DFT results

[MS-B86bl] ordered SrMg₀.₅Zn₀.₅ (R3m): unit cell volume (hexagonal axes, 12 atoms) = 481.0 Å³
[HSEsol] inverse spinel CoFe₂O₄ (Imma): unit cell volume = 285.6 Å³, number of atoms in the cell = 28
[HSE06] ZrNb2Si3Ge3 (C2): unit cell volume = 284.2 Å³, number of formula units Z = 2, volume per atom = 15.79 Å³
[r2SCAN] CaLaAuSSe₂ (Cmcm): unit cell volume = 599.2 Å³, number of atoms in the cell = 24, volume per atom = 24.97 Å³